First-principles data

At the r2SCAN level, Pr4CuO7 (C2/m) (remark: 4f levels left out) shows a ΔE_hull of 2 meV/atom, a theoretical density of 6.90 g/cm³ and a net moment of the non-4f electrons of 0.00 μB per formula unit.
According to r2SCAN+rVV10, trigonal NaTlSnBr6 (P-31c, no. 163) has a calculated SOC-corrected minimum direct gap of 1.83 eV.
At the LDA level, orthorhombic Al4N2PSb (Amm2, no. 38) shows a calculated band-gap energy of 0.00 eV.
According to r2SCAN with HSE06 band edges, chlorine at the oxygen position (ClO) in monoclinic Ca11Al14O32 (C2, no. 5) (Wyckoff 4c, x = 0.22, y = 0.3, z = 0.63, in the chemical potential limit that most favors the defect) (remark: further charges may be stable) has an E_form at the VBM (q = +1) of -2.37 eV, an E_form at the VBM (q = 0) of 1.77 eV and an E_form at the VBM (q = -1) of 5.84 eV.
At the vdW-DF2 level, trigonal HgBi2 (P-3m1, no. 164) shows a bulk modulus B of 21 GPa.
According to r2SCAN, orthorhombic CaBeB14 (Imma, no. 74) has an E(VB) − E(VB−1) of 0.51 eV.
At the r2SCAN with HSE06 band edges level, an YIn3 contact to InP(001) (remark: this method failed its lab check) shows a barrier height ΦBn of -0.02 eV and a barrier height ΦBp of 1.35 eV.
According to r2SCAN, Sn2GeSi5 (P-42m) (+4.5% uniaxial strain along [110]) has an average transverse strain of -0.943 %.
At the HSE06 level, monoclinic PdCo3SiGe3(010) (Cm, no. 8) (slab thickness = 7.1 Å) (remark: doubtful: it includes the strain energy of another functional's geometry) shows a surface energy σ of 1.50 J/m^2.
According to r2SCAN, orthorhombic V9GaGe2 (Pmmm, no. 47) has a Vzz at the Ga nucleus of 0.51 ×10²¹ V/m², a η of the EFG at Ga of 0.72, a size of the Ga NMR quadrupolar coupling CQ of 2.13 MHz and a max. NQR freq. (Ga) of 1.15 MHz.
At the r2SCAN level, orthorhombic Sr2InAlO5 (Cmc2_1, no. 36) shows a frequency ω of the strongest infrared-active mode of 384 1/cm, an infrared intensity IIR of the strongest IR-active phonon of 844 km/mol, a total infrared absorption intensity of 5662 km/mol and a highest longitudinal-optic (LO) polar mode frequency of 812 1/cm.
According to r2SCAN+D4, 1T-silicon ditelluride (-1.2% [1-100] uniaxial strain) has a density of states within about 0.2 eV of the Fermi energy of 0.387 states/eV per atom, an average vF of 5.251 10⁵ m/s, a strain-induced change in total energy of 0.582 meV/atom and a uniaxial stress σ (positive in tension) of -0.591 GPa.
At the r2SCAN level, orthorhombic SrAg2Au (Cmcm, no. 63) shows a volume-specific absorption cross-section σ_abs/V of a small sphere in H₂O (400–700 nm) of 27 μm²/μm³ and a volume-specific absorption cross-section σ_abs/V of a small sphere in H₂O (700–1350 nm) of 5.0 μm²/μm³.
According to r2SCAN, tetragonal zinc indium selenide (ZnIn2Se4) (P-42m, no. 111) has a c33 of 56.04 GPa, a c44 of 30.73 GPa, a νH of 0.274, a vL (polycrystal) of 3.608 km/s, a transverse wave speed cT in a polycrystalline solid of 2.012 km/s and a Debye temperature from elastic constants of 221.6 K.
At the r2SCAN level, hexagonal PrZnSn (P6_3/mmc, no. 194) shows a position of the reflectivity dip of 560 nm and a reflectivity at the bottom of the spectral dip of 46 %.
At the r2SCAN level, monoclinic YNiZn3 (P2_1/m, no. 11) shows a DOS at EF of 0.62 per eV per atom.
At the PBEsol level, hexagonal Hf3Pd2Al3 (P-62m, no. 189) shows a density of states within about 0.4 eV of the Fermi energy of 0.578 states/eV per atom.
At the MACE-MPA-0 (machine-learned potential) level, rhombohedral RbGdIn2I6 (R3, no. 146) shows a lowest optical phonon frequency at Γ (imaginary shown as negative) of 22.24 1/cm.
According to r2SCAN, hexagonal ErZnGa (P6_3mc, no. 186) has an Eliashberg coupling constant λ of 0.10, a percentage of the electron-phonon coupling constant λ from the three lowest branches of 17 %, a superconducting critical temperature Tc in the absence of 4f moments of 0.00 K, a superconducting critical temperature Tc in anisotropic theory with 4f magnetism ignored of 0.00 K, a Sommerfeld constant γ including the electron-phonon factor (1 + λ) of 0.87 mJ/(K² mol of formula units) and a spin-summed density of states at the Fermi energy of 0.11 per eV per atom.
According to r2SCAN+D3(BJ), Re2MoS3Se2Te (Cm) (remark: doubtful: the gap is so narrow that the bands may be inverted) has an effective mass of electrons of 0.74 m_0.
At the HSE06 level, trigonal Cd3Mg3S4Se2 (P3m1, no. 156) shows an effective mass of electrons of 0.21 m_0.
According to r2SCAN, Rb2NaCaF6 (Fm-3m) (at 12 GPa) (remark: without LO-TO splitting) has a highest optical phonon frequency at Γ of 571 1/cm.
At the HSE06+SOC level, Cd3Te2Se (Cc) shows a relaxation-time-normalized electrical conductivity of the undoped crystal along its most conductive axis at 900 K of 0.0022 ×10¹⁸ per Ω m s, a relaxation-time-normalized conductivity at 900 K (undoped, second-highest principal value) of 0.0021 ×10¹⁸ per Ω m s and an electrical conductivity divided by relaxation time (undoped, third-best conducting axis, 900 K) of 0.0021 ×10¹⁸ per Ω m s.
At the r2SCAN level, rhombohedral Ca4ZnTa3N8 (R-3m, no. 166) shows an unscreened Drude plasma energy of 3.34 eV, an unscreened plasma energy (minimum over polarisation directions) of 3.09 eV, a lowest-energy plasmon of 1.12 eV, a photon-energy span of the clear window above the plasmon of 0.11 eV, a total solar absorptance of an opaque surface of 69 % and a light transmittance τv of a 10 nm layer of 69 %.
According to r2SCAN, tetragonal Ca2IrBiN (P4/mmm, no. 123) has a width of the photon-energy range with hyperbolic dispersion of 0.00 eV and a mean imaginary part of the interband dielectric function from 800 to 2500 nm of 18.
At the HSE06+BSE level, triclinic Ga2Si4O11 (P-1, no. 2) shows an EB of the lowest-lying direct exciton of 1.386 eV, a lowest optically allowed excitonic transition energy of 4.233 eV and a RI at 589 nm (incl. excitons) of 1.599.
According to r2SCAN, monoclinic MgMn2Au8 (C2/m, no. 12) has a formation energy from the elements of -0.30 eV/atom.
At the r2SCAN+SOC level, BaSrCd2Zn2 (P-3m1) shows a cell volume per atom of 29.2 A^3/atom.
According to r2SCAN, a (010)-oriented surface of monoclinic strontium metaniobate (SrNb2O6) (C2/m, no. 12) (SrNb2O6-terminated, with SrNb2O6 beneath, from the bulk band edges) has a surface ionization potential of 7.00 eV.
According to MS2, monoclinic In4N3Sb (Pm, no. 6) (remark: doubtful: it includes the strain energy of another functional's geometry) has a formation energy from the elements of 0.26 eV/atom.
At the r2SCAN level, monoclinic Lu(SeO3)F (P2_1/c, no. 14) (remark: without LO-TO splitting) shows a highest optical phonon frequency at Γ of 839 1/cm.
According to r2SCAN, Ni6GeAs (P4/mmm) has a partial DOS of Ni 3d states at EF per eV and Ni atom of 0.52, a partial DOS of Ge 4s states at EF per eV and Ge atom of 0.020, a partial DOS of Ge 4p states at EF per eV and Ge atom of 0.20, a partial DOS of As 4s states at EF per eV and As atom of 0.021 and a partial DOS of As 4p states at EF per eV and As atom of 0.41.